r2SCAN gives TiFeIrAl [F-43m] (at 600 K) a frequency below which phonons contribute 50% of κ$_{L}$ of 95 1/cm and a frequency below which phonons contribute 90% of κ$_{L}$ of 279 1/cm.
r2SCAN predicts that NbNiRuZn [F$\bar{4}$3m, No. 216] has an ε′(633 nm) of 8.4 and an ε$_{2}$ at 633 nm of 29.